Calculated properties

[r2SCAN meta-GGA] Sc7ZrTi [Ama2] (remark: the magnetic order is undecided): total spin moment per formula unit = 2.74 μB
[DFT (PBEsol)] Ti6GaC [R-3]: magnetic moment = 0.00 μB/formula unit
[r²SCAN+U] VCuKF7 [C2/c]: net magnetic moment = 0.00 μB/formula unit
[r2SCAN meta-GGA] Mn3WTi2 [P4/mmm] (remark: another spin order may be lower): magnetic moment = 0.78 μB per formula unit
[rev-vdW-DF2] Bi4P2Te3 [P-3m1]: net moment = 0.00 μB/formula unit
[HSE06 hybrid DFT] Al4CuAg3Si4S16 [P-4]: magnetic moment per formula unit = 0.00 μB
[r²SCAN+rVV10] TlVO3 [Pbcm]: total spin moment = 0.00 μB/formula unit
[MS0] RuCo2Ir12 [I4/m] (remark: another spin order may be lower): total magnetic moment = 3.96 μB/formula unit
[HSE06 hybrid DFT] bixbyite indium(III) oxide: magnetic moment per formula unit = 0.00 μB
[DFT-LDA] CoScCs2Br6 [P-3m1] (remark: another spin order may be lower): magnetic moment = 2.0 μB/formula unit
[r2SCAN meta-GGA] Sr2CdWO6 [P21/c]: magnetic moment = 0.00 μB/formula unit
[r²SCAN+D3] SrLiSb [Pnma]: magnetic moment = 0.00 μB per formula unit
[r2SCAN meta-GGA] RhPuB4 [Pbam]: net magnetic moment per f.u. = 0.00 Bohr magnetons
[r2SCAN meta-GGA] Ti2GeN [P63/mmc]: net moment = 0.00 μB/formula unit
[r2SCAN meta-GGA] MgAg3F7 [C2/m]: net magnetic moment per f.u. = 0.00 Bohr magnetons
[optB86b-vdW] SnTe3 [P21/m]: net magnetic moment per f.u. = 0.00 Bohr magnetons